Simulation summary

1. V₃NbS₁₂ (P1): r²SCAN+D3(BJ) (remark: another spin order may be lower) total spin moment 2.75 μB/formula unit
2. MnGa₂Si (Fm-3m): PBE (remark: not the ground state) total spin moment 3.56 μB/formula unit
3. SnInIrLaGe (P4/nmm): r2SCAN total spin moment 0.00 μB/formula unit
4. C₁₄H₂₀CuF₁₂N₂O₂ (P2/c): PBEsol+SOC (remark: another spin order may be lower) total spin moment 0.99 μB/formula unit
5. Al₈VLu₂ (P4/mmm): PBE total spin moment 0.19 μB/formula unit
6. BeNaF₃ (P2₁): r²SCAN+rVV10 total spin moment 0.00 μB/formula unit
7. Pt₃Eu₂Li (R-3m): r2SCAN total spin moment 14.09 μB/formula unit
8. La2Tl (P-6m2): r2SCAN total spin moment 0.00 μB/formula unit